DFT results

Within r2SCAN+rVV10, LaCeO2I2 (space group P4mm) is found to have a volume of the unit cell of 155.7 Å³, a number of formula units Z of 1 and a volume per atom of 25.95 Å³.